DFT results

Q: What does r2SCAN+rVV10 with HSE06 band edges give for Tb on Mg's site in MgGa2SnAs4 [I-42m] (in the growth that favours it most)?
A: The formation energy with Fermi level at valence band top (charge +1) is 1.41 eV, the formation energy with Fermi level at valence band top (charge 0) is 2.57 eV and the formation energy with Fermi level at valence band top (charge -1) is 4.40 eV.

Q: What does HSE06 with spin–orbit coupling give for ordered Mg0.2Cd0.8Te [I-4m2]?
A: The undoped Seebeck coefficient with scattering by density of states (900 K) is -873 μV/K.

Task: estimate the r2SCAN+rVV10 result for melt-quenched amorphous SiLaZrOx (Si:La:Zr = 70:25:5) (remark: a learned potential made the glass; this method failed its lab check; its conductivities tend to be low).
Answer: Allen-Feldman thermal conductivity (100 K) 0.369 W/(m K), Allen-Feldman thermal conductivity (150 K) 0.490 W/(m K), Allen-Feldman thermal conductivity (200 K) 0.574 W/(m K), Allen-Feldman thermal conductivity (250 K) 0.635 W/(m K), Allen-Feldman thermal conductivity (400 K) 0.744 W/(m K) and Allen-Feldman thermal conductivity (500 K) 0.784 W/(m K)

Q: What does DFT-r2SCAN give for V5WRh2 [Amm2]?
A: The field gradient Vzz (W) is 9.04 ×10²¹ V/m² and the field gradient's asymmetry (W) is 0.13.